r²SCAN+rVV10 run on Mg2TeSe [#156], at 300 K finished: 50% quantile of the κ_L-weighted phonon frequency distribution = 44 cm^-1, 90% quantile of the κ_L-weighted phonon frequency distribution = 86 cm^-1
r²SCAN run on AlInCu2S4 [#82], at 300 K finished: 50% quantile of the κ_L-weighted phonon frequency distribution = 36 cm^-1, 90% quantile of the κ_L-weighted phonon frequency distribution = 59 cm^-1